Calculated properties

formula	space group	system	method	remark	result
ScIn₃S₆	I4₁/amd, tetragonal	temperature: 300	Boltzmann equation in r2SCAN	-	mean width of the phonons, as a share of their frequency, at 300 K by the Boltzmann equation in r2SCAN 2.70 %; share of the lattice thermal conductivity that is tunnelling between modes at 300 K by the Boltzmann equation in r2SCAN 13.00 %
Sn₆STe₅	C2/m, monoclinic	on the lattice of Pb6STe5	HSE06	-	theoretical band gap 0.28 eV
Na(100) (Im-3m) deposited on PdAs₂(100) (Pa-3)	-	-	r2SCAN+rVV10	-	work of separation 1.49 J/m²; shortest distance across 2.83 Å; contact potential -2.48 eV
YNiZn₄	Pmma, orthorhombic	-	r2SCAN	-	colour CIELAB (L*) 78; colour CIELAB (a*) 1; colour CIELAB (b*) -2; colour CIELAB (C*) 3
tetragonal Mn3Ge	I4/mmm	-	r2SCAN	-	unscreened plasma energy of free electrons 3.79 eV; least unscreened plasma energy over polarisations 3.70 eV; lowest plasmon 18.15 eV; sunlight absorbed by an opaque piece 47 %; daylight through a 10 nm film 21 %; width of hyperbolic range 0.00 eV
Ta₂N(10-10) (P-31m) deposited on HfO₂(001) (P4₂/nmc)	-	-	r2SCAN+rVV10	-	shortest distance across 2.10 Å; interface dipole -0.58 eV
ordered Cs₀.₅Rb₁.₅AgBi	Pm, monoclinic	-	HSE06	-	theoretical band gap 1.32 eV
Heusler NbRu₂Al	-	-	AM05+SOC	-	energy of formation -0.63 eV per atom
orthorhombic BiB₃O₆	-	-	r2SCAN	signs depend on the cell's orientation	Pockels coefficient (r33) -7.89 pm/V; Pockels coefficient (r13) -4.59 pm/V; Pockels coefficient (r23) -3.77 pm/V; Pockels coefficient (r51) -1.52 pm/V; Pockels coefficient (r42) -1.10 pm/V
CuGeNO	Pmc2₁, orthorhombic	-	PBEsol	doubtful: two programs disagree under PBEsol	energy of formation -0.56 eV per atom
Zr3Al	Pm-3n	-	r2SCAN	-	colour CIELAB (L*) 82; colour CIELAB (a*) 4; colour CIELAB (b*) -1; colour CIELAB (C*) 4
Ba2ScHO3	P4/nmm	-	r2SCAN	-	energy above hull 0.0 meV/atom; cohesive energy 5.52 eV/atom; density 5.13 g/cm³